crystal & space group & case & functional & result \\
\hline
orthorhombic SbTiV & Pnma, No. 62 & - & PBEsol+DMFT at 600 K with a fixed double counting & magnetic ions' share of the states at the poorer edge of the gap by DMFT, taken as 0 if there is no gap or a wide band sets it 0.00 %; electronic heat capacity coefficient by DMFT 6.9 mJ/(mol K²) \\
tetragonal BaCaOSb2Sr2 & I4mm, No. 107 & - & r²SCAN+rVV10 & isochoric heat capacity (50 K) 75.6 J/(mol K); isochoric heat capacity (100 K) 126.7 J/(mol K); isochoric heat capacity (200 K) 157.5 J/(mol K); isochoric heat capacity (298 K) 166.6 J/(mol K); isochoric heat capacity (600 K) 172.2 J/(mol K); isochoric heat capacity (1000 K) 173.6 J/(mol K) \\
tetragonal NbTa2Zn & P4/mmm, No. 123 & - & DFT-r2SCAN & energy above hull 92 meV/atom; cohesive energy 5.96 eV/atom; states at Fermi level 0.79 per eV per atom; unenhanced Sommerfeld coefficient 7.44 mJ/(mol K²); density 12.73 g/cm³; formation energy with spin-orbit coupling -0.010 eV/atom \\
tetragonal CoMoRh2 (100) & I4/mmm, No. 139 & 3.8 Å thick film & PBEsol+DMFT & electronic heat capacity coefficient γ 76.56 mJ/(mol K²) \\
trigonal Ca3Se2Te & P-3m1, No. 164 & - & DFT-PBEsol & heat capacity at constant pressure at 300 K 146.34 J/(mol K); entropy at 298.15 K 221.64 J/(mol K); long-wavelength refractive index (mean over directions) 2.506; birefringence (extraordinary less ordinary index) -0.018 \\
Sr2ScAlO6 & Fm-3m & - & PET-OMAD-S (machine-learned potential) & lowest optical phonon at the zone centre (negative if imaginary) 60.86 cm⁻¹; mean linear thermal expansion coefficient at 300 K 9.385 10⁻⁶/K; mean Grüneisen parameter at 300 K 1.461; heat capacity at constant pressure at 300 K 206.7 J/(mol K); entropy at 298.15 K 229.2 J/(mol K) \\
tetragonal Al4EuRhSi2 & P4/mmm, No. 123 & - & DFT-r2SCAN & energy above hull 0.0 meV/atom; cohesive energy 4.55 eV/atom; states at Fermi level 0.28 per eV per atom; unenhanced Sommerfeld coefficient 5.20 mJ/(mol K²); density 4.86 g/cm³ \\
cubic NiPt7 & Fm-3m, No. 225 & -1% strain applied along the [111] axis & PBEsol+DMFT & electronic heat capacity coefficient γ 32.848 mJ/(mol K²) \\